Computed values

We ran AMSET without the carriers' screening of phonons (r2SCAN's bands fitted to HSE06's, with spin-orbit coupling) on MgHgSeS in P3m1, no. 156 and found that its Fröhlich scattering fraction for holes in the impurity-free crystal at 900 K is 95 %, its best-to-worst-axis S²σ ratio at 900 K from AMSET, at the hole concentration that maximises the best-axis S²σ is 15.2, its peak thermoelectric power factor (PF) for holes along the most favorable axis calculated with AMSET at 900 K is 11.3 μW/(cm K²), its electrical conductivity σ computed with AMSET for 10¹⁹ cm⁻³ hole doping at 900 K is 7 S/cm and its AMSET carrier mobility at a p-type doping level of 10¹⁹ cm⁻³ and T = 900 K is 4 cm² V⁻¹ s⁻¹.